According to PET-MAD-S 1.6 (machine-learned potential), BaGaAlS4 (space group P4/nbm) has a unit-cell volume of 364.5 Å³, a number of formula units Z of 2 and a volume per atom of 26.04 Å³.
According to r2SCAN, SrNd3Te4 (space group Pm-3m) has a unit-cell volume (8 atoms) of 265.0 Å³.
At the r2SCAN level, InBPSb (space group P3m1) shows a unit-cell volume (Z = 1) of 87.42 Å³.
At the r2SCAN+rVV10 level, KMnBi (space group P4/nmm) shows a unit-cell volume of 183.8 Å³, a number of atoms in the cell of 6 and a volume per atom of 30.63 Å³.
At the PET-OMAD-S (machine-learned potential) level, Cu2HgSnS3Se (space group Cm) shows a unit-cell volume (Z = 2) of 345.4 Å³ and a volume per atom of 21.59 Å³.
At the PBEsol level, Mg5STeSe3 (space group Cm) shows a unit-cell volume of 532.5 Å³ and a number of formula units Z of 2.
At the PBEsol level, BaSrCd4In2Ga2 (space group Amm2) shows a unit-cell volume of 506.2 Å³, a number of formula units Z of 2 and a volume per atom of 25.31 Å³.
At the HSE06 level, In4P2AsSb (space group I-4) shows a unit-cell volume of 456.0 Å³ and a number of formula units Z of 2.
At the r2SCAN level, Ca2TiO4 (space group Fddd) shows a unit-cell volume of 803.0 Å³ and a number of atoms in the cell of 56.
According to r2SCAN+rVV10, K2CdTe2 (space group Ibam) has a unit-cell volume of 748.2 Å³ and a number of atoms in the cell of 20.
At the PET-OMAD-S (machine-learned potential) level, La2AlPtGe2 (space group Pc) shows a unit-cell volume (Z = 2) of 272.6 Å³ and a volume per atom of 22.71 Å³.
At the PBEsol level, In3PAs2 (space group I-4m2) shows a unit-cell volume (12 atoms) of 325.4 Å³.
At the r2SCAN+D3(BJ)-ATM level, Ca2Ti2SnSiO10 (space group C2) shows a unit-cell volume of 392.7 Å³ and a number of formula units Z of 2.
At the r2SCAN level, SrAu2Sb (space group Cmcm) shows a unit-cell volume (16 atoms) of 387.5 Å³.
According to EAM (force field), Pt7Pd2 (space group P-62m) has a unit-cell volume of 137.0 Å³ and a number of atoms in the cell of 9.
According to HSE06+D3, Sr5Ti2N6 (space group C2/c) has a unit-cell volume (Z = 4) of 911.0 Å³.